Task: estimate the HSE06 result for CrFe$_{3}$Rh$_{12}$ (#123).
Answer: calculated VBM–CBM gap 0.00 eV

Q: What does HSE06 give for Pb$_{2}$Sn$_{2}$SeTe$_{3}$ (#160) (-1% biaxial strain in the (0001) plane)?
A: The calculated VBM–CBM gap is 0.60 eV.